[r2SCAN+U] (VO)₃(AsO₄)₂·2H₂O (P1̄, #2): elastic constant (C45) = 8.6 GPa, elastic constant (C46) = -1.8 GPa, elastic constant (C56) = 6.6 GPa
[DFT (r2SCAN)] Ti₂NiAl (I4/mmm, #139): electrons per atom (filled shells, Ti 3d) = 2.9, band centre from the Fermi level (filled shells, Ti 3d) = -1.51 eV, electrons per atom (filled shells, Ni 3d) = 8.9, band centre from the Fermi level (filled shells, Ni 3d) = -2.35 eV, electrons per atom (filled shells, Al 3p) = 2.7, band centre from the Fermi level (filled shells, Al 3p) = -2.96 eV
[DFT (r2SCAN)] YbGa (Pm3̄m, #221), (110) facet, film 5.0 angstroms in thickness: mean distance to the nearest neighbour = 3.012 Å, distance between the film's outermost nuclei = 2.923 Å, shortest distance between two atoms = 3.012 Å
[TPSSh] ordered In₀.₇₅Ga₀.₂₅S (Cm, #8), biaxially strained by +1% in the (100) plane: computed band gap = 1.38 eV
[PBE0] CsKRb₂Mg₄P₄ (I4mm, #107), biaxially strained by -1% in the (100) plane: computed smallest direct gap = 3.073 eV
[r2SCAN+rVV10] Cu (111) on top of TaB (111): work of separation = 3.77 J/m², work of adhesion (at most twice the metal's surface energy) = 3.71 J/m², contact angle = 0 degrees, spacing = 1.70 Å
[DFT (r2SCAN)] BaTi2P2O (P4/mmm): net magnetic moment = 0.00 μB/atom
[r2SCAN+rVV10] La₄CN (P2/m, #10): elastic constant (C11) = 94.6 GPa, elastic constant (C12) = 34.3 GPa, elastic constant (C13) = 19.6 GPa, elastic constant (C22) = 98.5 GPa, elastic constant (C23) = 11.9 GPa, elastic constant (C33) = 64.9 GPa
[r2SCAN+rVV10] I4̄2d ZnSnP₂ (100) on a P4̄m2 InGaAs₂ (001) [zincblende (100)] substrate: shortest distance across = 2.39 Å
[vdW-DF-cx] Li₂Sn₃PbTe₆ (C2/m, #12) (remark: doubtful: it includes the strain energy of another functional's geometry): formation energy = -0.47 eV/atom
[r2SCAN with HSE06 band edges] SrMgNiH4 (P213), H vacancy, site 4a at 0.93 0.93 0.93 (remark: further charges may be stable): zero phonon line (electron capture at charge +1) = 1.55 eV, relaxation energy (electron capture at charge +1) = 0.40 eV, mean phonon energy (electron capture at charge +1) = 41 meV, lower bound on the Huang Rhys factor (electron capture at charge +1) = 9.8, classical barrier to nonradiative capture (electron capture at charge +1) = 0.81 eV, emission peak if radiative (electron capture at charge +1) = 1.14 eV
[DFT (r2SCAN)] Zr₄RhSi (P4/mcc, #124): field gradient Vzz (Zr) = -5.17 ×10²¹ V/m², field gradient's asymmetry (Zr) = 0.84, quadrupole coupling size (Zr) = 22.0 MHz, highest NQR line (Zr) = 5.97 MHz, field gradient Vzz (Rh) = -9.37 ×10²¹ V/m², field gradient's asymmetry (Rh) = 0.00
[r2SCAN+rVV10 with HSE06 band edges] Cu (111) on top of β-gallia-structured Ga₂O₃ (100): electron barrier = 0.61 eV; vs measured: Cu on Ga2O3 (β): Schottky barrier for electrons = 1.13 eV (n-type, doping 5-8E18 per cm3, e-beam evaporated contact, ideality factor 1.53, I-V)
[r2SCAN + spin-orbit coupling] RbBaAs (Pnma, #62): valence spin splitting = 0.00 meV, valence spin splitting coefficient α = 0.00 eV Å, conduction spin splitting = 0.00 meV, conduction spin splitting coefficient α = 0.00 eV Å
[the study of adsorption in HSE06+D4 (starting from r2SCAN's structures)] Ba₃IrIn (P2₁/c, #14), (102̄) facet: adsorption energy of O by HSE06+D4 = -2.09 eV, adsorption energy of C by HSE06+D4 = 2.28 eV, adsorption energy of C less that of O by HSE06+D4 = 4.37 eV
[DFT (r2SCAN)] CuTi₂Se₄ (Fd3̄m, #227): formation energy = -1.11 eV/atom
[optB88-vdW] C6H5ClN2 (P-1) (remark: doubtful): mean electron effective mass = 7.53 m_e
[DFT (r2SCAN)] TiCrGe (P-62m): largest atomic moment = 2.46 μB, magnetisation = 0.45 T, size of the spin polarisation at Fermi level = 6 %, lead of parallel spins over the best other order = 145.6 meV per magnetic atom
[r2SCAN+rVV10] Cs3Pm3NpS8 (R-3m) (remark: 4f levels left out): energy above hull = 17 meV/atom, density = 4.60 g/cm³, net moment without 4f moments = 0.00 μB per formula unit, formation energy with spin-orbit coupling = -2.073 eV/atom
[DFT (r2SCAN)] Co₂AgAl₃ (P4/mmm, #123): volume = 13.0 Å³/atom
[r2SCAN+DMFT at 600 K with a fixed double counting] NbFeCoGa (F-43m), double counting: fixed, bands: r2scan, kelvin: 600: magnetic ions' share of the states at the poorer edge of the gap by DMFT, taken as 0 if there is no gap or a wide band sets it = 0.00 %
[hybrid DFT (HSE06)] Zr₅Ga₃ (I4/mcm, #140), (101) facet, film 4.8 angstroms in thickness: density of states within about 0.2 eV of the Fermi level = 0.648 states/eV per atom
[DFT (r2SCAN)] CaTaNb₂O₈ (Cmmm, #65): volume = 12.4 Å³/atom
[r2SCAN+rVV10] La₀.₆₆Ba₀.₃₄O₁.₃₃ glass (remark: a learned potential made the glass): electronic dielectric constant = 4.01, static dielectric constant = 23.7